| Formula | Symmetry | Case | Method | Remark | Heat of formation [eV per atom] | observed |
|---|---|---|---|---|---|---|
| Mg26BeO27 | Fm-3m, no. 225 | - | r2SCAN+rVV10 | - | -3.0 | - |
| Na2LiInSb2 | Ibam, no. 72 | - | r2SCAN+rVV10 | - | -0.5 | - |
| trigonal Ti2C | R-3m, no. 166 | - | DFT-PBEsol | - | -0.7 | - |
| SiPtGe | Pnma, no. 62 | - | LAK | doubtful: it includes the strain energy of another functional's geometry | -0.2 | - |
| Sc3IrZn2 | P4/mmm | - | DFT-r2SCAN | - | -0.7 | - |
| Nb5B3 | I4/mcm, no. 140 | - | DFT-r2SCAN | - | -0.6 | - |
| CdZn2Te3 | Cc, no. 9 | - | r2SCAN+rVV10 | - | -0.5 | - |
| PrOsH5 | Cmcm, no. 63 | - | DFT-r2SCAN | - | -0.5 | - |
| ScFeSi | I4/mmm, no. 139 | - | DFT-r2SCAN | - | -0.6 | - |
| Sr2CaIn2Sb4 | C2/m | - | r2SCAN+rVV10 | - | -0.8 | - |
| LiTlTe2 | I-42d, no. 122 | - | AM05 | doubtful: it includes the strain energy of another functional's geometry | -0.4 | - |
| BiCuIO6 | C2/c | - | DFT-r2SCAN | - | -0.7 | - |
| BaCuSn | P-6m2 | - | DFT-PBEsol | - | -0.4 | - |
| GaAuTe2 | R-3m, no. 166 | - | DFT-HSE06 | doubtful: it includes the strain energy of another functional's geometry | -0.1 | - |
| Pd6PtAu3 | Pbam, no. 55 | - | DFT-r2SCAN | - | 0.0 | - |
| 2H-SnS2 | P-3m1 | - | B3LYP | it relaxed far from the starting structure | -0.3 | formation enthalpy -153.6 kJ/mol, or -0.5307 eV/atom (298 K) |
| TaAl3 | Pm-3m | - | OFR2 | - | -0.2 | TaAl3 (I4/mmm): formation enthalpy -26.1 kcal/mol (298 K) |
| Ti3Cu | I4/mmm, no. 139 | - | DFT-r2SCAN | - | 0.0 | - |
| Sr4In2P | I41/amd, no. 141 | - | DFT-r2SCAN | - | -0.6 | - |
| Mg4Zn3O7 | R3m, no. 160 | - | MACE-MPA-0+D3(BJ) (machine-learned potential) | - | -2.3 | - |
| ordered PbSn0.5Si0.5P2 | I-4, no. 82 | - | DFT-PBEsol | - | 0.1 | - |
| BaSrW2O8 | I-4m2 | - | DFT-HSE06 | - | -2.7 | - |
| CuGaSiSe4 | I-4, no. 82 | - | DFT-HSE06 | - | -0.6 | - |
| Zr2Ge | I4/mcm, no. 140 | - | DFT-r2SCAN | - | -0.8 | - |
| Li2Rh2US6 | C2/m, no. 12 | - | DFT-r2SCAN | - | -1.2 | - |
| CrGeS3 | R-3 | - | r2SCAN+rVV10 | - | -0.7 | - |
| Pt3C | C2/m | no spin | DFT-r2SCAN | - | 0.1 | - |
| Zr3Tc2Cu | P4/mmm, no. 123 | - | DFT-r2SCAN | - | -0.4 | - |
| YLu5Ru4Ni2 | I4/mmm, no. 139 | - | DFT-r2SCAN | - | -0.5 | - |
| ordered Ba0.5Sr0.5FeS3 | Fm-3m, no. 225 | - | DFT-HSE06 | doubtful | -1.0 | - |
| La2NiCu | P21/m, no. 11 | - | DFT-r2SCAN | - | -0.2 | - |
| Sr2LaF7 | R3m | - | DFT-r2SCAN | - | -4.3 | - |